Simulation summary

B3LYP gives rhombohedral SbI3 (R-3) (remark: it relaxed far from the starting structure) a volume of the unit cell (hexagonal axes) of 2062 Å³ and a number of atoms in the cell of 24. AM05 gives CuAuLu2Ge2 (P3m1) a volume of the unit cell (6 atoms) of 110.6 Å³. r²SCAN predicts that AlCsSbH (R3m) has a volume of the unit cell (hexagonal axes) of 355.2 Å³, a number of atoms in the cell of 12 and a volume per atom of 29.60 Å³. r²SCAN gives Y2Zr3N4 (R-3m) a volume of the unit cell (hexagonal axes) of 395.6 Å³ and a number of atoms in the cell of 27. PET-OMAD-S+D3(BJ) (machine-learned potential) gives Zn2BaAs2 (Pnma) a volume of the unit cell of 430.8 Å³ and a number of atoms in the cell of 20. r²SCAN predicts that Bi3Pt4Sc4Sb (P-43m) has a volume of the unit cell (12 atoms) of 269.5 Å³. r²SCAN gives GaAuS2 (P42/m) a volume of the unit cell of 228.4 Å³ and a number of atoms in the cell of 8. GGA-PBEsol gives Ir3FeMn4 (I4/mmm) a volume of the unit cell of 204.9 Å³ and a number of atoms in the cell of 16.